Calculated properties

With r²SCAN, we obtain for CrNiRh2 (P4/mmm) a mean atomic volume of 12.9 Å3/atom.
With HSE06 + SOC, we obtain for holes in AgBiF4 (P4/mmm) (remark: The holes are so heavy that they may hop rather than move in bands, which the calculation assumes) a Seebeck coefficient α for a doping density of 1e+18/cm³ at 300 K of 804 μV K⁻¹, a Seebeck coefficient α for a doping density of 1e+19/cm³ at 300 K of 606 μV K⁻¹, a Seebeck coefficient α for a doping density of 1e+20/cm³ at 300 K of 410 μV K⁻¹ and a Seebeck coefficient α for a doping density of 1e+21/cm³ at 300 K of 224 μV K⁻¹.
Calculations on Ag2BeSiSe4 (I-4) with r²SCAN yield a ΔE_f of -0.48 eV atom⁻¹.
With r2SCAN+rVV10 shifted to the HSE06 gap, we obtain for In5As3S3 (Pmm2) a n_a(589 nm) of 2.95, a refractive index along the b axis at 589 nm of 3.16 and a real part of the refractive index for E ∥ c at 589 nm of 3.19.
Calculations on CoNi2Ge2 (C2/m) with r²SCAN (remark: the magnetic order is undecided) yield a largest atomic magnetic moment of 2.01 μB, a J_s of 0.33 T, a magnitude of the spin polarization at the Fermi level of 24 % and an energy advantage of parallel spin alignment over the best alternative arrangement of 0.0 meV per magnetic atom.
With r2SCAN+rVV10, we obtain for CaCO3(10-14) deposited on AlN(11-20) a work of separation per unit area of 1.30 J/m^2, a closest atomic contact across the interface of 1.49 angstrom and a potential step due to the interface dipole of -0.684 eV.
With r2SCAN+rVV10, we obtain for Tl2Ag2USe4 (C2/m) a m*_DOS (electrons) of 4.7 m0, a CB effective density of states at 300 K of 2.6e+20 cm⁻³, a gap to the next-higher conduction band in the same spin channel of 0.14 eV, an energy distance to the bottom of the conduction band of opposite spin of 0.21 eV, a hole effective mass m_p* of 2.1 m0 and a DOS effective mass m*_DOS (holes) of 3.1 m0.
Calculations on a-Fe82P18 with r²SCAN (remark: a learned potential made the glass; some cells are partly ordered) yield a material density of 7.17 g/cm³.
Calculations on the Sn_In defect in Ba2RuInO6 (Fm-3m) (1 out of 4) with r²SCAN (remark: not the ground state) yield a ΔE_sub of 0.31 eV.
With r²SCAN, we obtain for Y2In9Sn (P4/mmm) a DOS at the Fermi level of 0.46 per eV per atom.
With MACE-MPA-0 (machine-learned potential), we obtain for Ba3SiSe4O (R3m) a bulk elastic modulus of 33 GPa.
Calculations on TiVTc2 (Fm-3m) with r²SCAN yield a ΔE_f of -0.50 eV atom⁻¹.
With HSE06, we obtain for MnBr4 (P2/c) a maximum absolute local magnetic moment on Mn (atomic-sphere integration) of 3.58 μB and a maximum absolute local magnetic moment on Br (atomic-sphere integration) of 0.16 μB.
Calculations on LaSc2O4 (Fd-3m) with r²SCAN yield an electric field gradient V_zz at La of 0.00 ×10²¹ V/m², an electric field gradient V_zz at Sc of -2.86 ×10²¹ V/m², a Sc-site field-gradient asymmetry parameter of 0.00, a magnitude of the Sc quadrupole coupling constant of 15.2 MHz, a highest Sc NQR frequency of 3.26 MHz and an electric field gradient V_zz at O of -2.41 ×10²¹ V/m².
Calculations on Ca2AlMoO5 (Cc) with r2SCAN+U yield a largest local spin moment inside an integration sphere of 1.62 μB, an avg. spin splitting (VBM − 1 eV to VBM) of 0.021 eV, a mean spin splitting ⟨ΔE_s⟩ of the empty bands (lowest 1 eV) of 0.017 eV and an energy of the lowest competing magnetic order relative to the lowest altermagnetic order of 0.3 meV per magnetic atom.
Calculations on the Mo–amorphous Al2O3 interface with r²SCAN (remark: a learned potential made the glass) yield a Φ_m,vac (separated metal slab) of 4.06 eV and a work per unit area to separate the interface without relaxation of 2.12 J/m^2.
With r2SCAN+rVV10 with HSE06 band edges, we obtain for the Mo_Nb defect in Au3NbTe4 (P-43m) an unpaired-electron count n_unp at a net charge of +1 of 0.00, an unpaired-electron count n_unp at a net charge of 0 of 1 and an unpaired-electron count n_unp at a net charge of -1 of 2.
Calculations on p-type carriers in maleevite (BaSi2B2O8) with HSE06 + SOC (remark: The holes are so heavy that they may hop rather than move in bands, which the calculation assumes) yield a Seebeck coefficient α for a doping density of 1e+18/cm³ at 300 K of 761 μV K⁻¹, a Seebeck coefficient α for a doping density of 1e+19/cm³ at 300 K of 563 μV K⁻¹, a Seebeck coefficient α for a doping density of 1e+20/cm³ at 300 K of 364 μV K⁻¹ and a Seebeck coefficient α for a doping density of 1e+21/cm³ at 300 K of 162 μV K⁻¹.
With r²SCAN, we obtain for Ag2AlBO4 (I-4) a VB1–VB2 splitting of 0.14 eV.
Calculations on La2PdCuGe2 (P-6m2) (at 3 GPa) with r²SCAN yield a unit cell dimension a of 4.277 angstrom, a c-axis lattice parameter of 8.310 angstrom, a D_calc of 7.479 g/cm³, a mean nearest-neighbour distance of 2.722 angstrom, a shortest Pd–X distance (X in the first shell) of 2.470 angstrom and a distance from palladium to the furthest atom in its first coordination sphere of 2.470 angstrom.
Calculations on MgPtPd2 (P4/mmm) with HSE06 yield a N(E) within ~0.2 eV of E_F of 0.628 states/eV per atom, a Fermi velocity averaged over the Fermi surface of 5.027 10⁵ m/s, a modulus of rigidity (Hill average) of 50.11 GPa, a Hill-averaged Young's modulus of 135.7 GPa, a single-crystal elastic constant C11 of 193.3 GPa and a single-crystal elastic constant C12 of 127.6 GPa.
Calculations on Hf4GeSi (I422) with r²SCAN yield a DOS at the Fermi level of 0.38 per eV per atom.
Calculations on Cu9Zn2Ge (P4/mmm) with r²SCAN yield a bulk elastic modulus of 148 GPa.
With r²SCAN, we obtain for CsB5O8 (P21/c) a calculated band-gap energy of 6.69 eV.
With r2SCAN+U, we obtain for CuNi2(PO4)2 (P-1) a stiffness coefficient c24 of 2.4 GPa, a stiffness coefficient c25 of 8.0 GPa, a stiffness coefficient c26 of -5.3 GPa, a stiffness coefficient c34 of 29.6 GPa, a stiffness coefficient c35 of 20.0 GPa and a stiffness coefficient c36 of -3.1 GPa.
Calculations on BaMg2IrIn (P4/mmm) with r²SCAN yield a Ba-site field-gradient asymmetry parameter of 0.00, an electric field gradient V_zz at Mg of -4.59 ×10²¹ V/m² and a Mg-site field-gradient asymmetry parameter of 0.21.
With r²SCAN, we obtain for a (111)-oriented surface of barium cuprate (BaCuO2) (Cmcm) (terminated by half a layer of Cu, with O beneath) a sphere-integrated magnetisation of the outermost copper atoms of 0.18 μB.
Calculations on C9H25NOPbSi2 (P-1) with r2SCAN+rVV10 yield a mean atoms-in-molecules (AIM) charge on N of -2.16 e, a mean atoms-in-molecules (AIM) charge on H of 0.01 e, a mean atoms-in-molecules (AIM) charge on Pb of 1.26 e, a mean atoms-in-molecules (AIM) charge on Si of 3.00 e, a mean atoms-in-molecules (AIM) charge on C of -0.46 e and a mean atoms-in-molecules (AIM) charge on O of -1.18 e.
With HSE06, we obtain for S substituting for C (next to 4 Mo and 2 W) in WMoC2 (Imm2) (1 in 16) a N(E) within ~0.4 eV of E_F of 0.117 states/eV per atom.
Calculations on Sc2In2P3F3 (C2) with r²SCAN yield a mean atomic volume of 20.4 Å3/atom.
With r2SCAN+rVV10, we obtain for orthorhombic BaTiO3(100) deposited on Pb2ZrTiO6(110) [perovskite (100)] a work of separation per unit area of 2.59 J/m^2, a closest atomic contact across the interface of 1.99 angstrom and a potential step due to the interface dipole of -2.47 eV.
With r²SCAN, we obtain for BaLa5In4 (P4/mmm) an imaginary dielectric function ε_2 (interband only) at 3 eV of 9.2 and an imaginary dielectric function ε_2 (interband only) at 5 eV of 4.8.